First-principles data

| Crystal | Symmetry | Theory | Result |
|---|---|---|---|
| monoclinic CdHgZnS3 | Cm | PBEsol | unit cell volume 274.7 Å³; number of atoms in the cell 12 |
| VW3 | P4/mmm | vdW-DF3-opt2 | unit cell volume 60.81 Å³; number of formula units Z 1 |